Computed values

[GGA-PBEsol] CsRbThGeS4 (P2/m): unit cell volume (8 atoms) = 226.2 Å³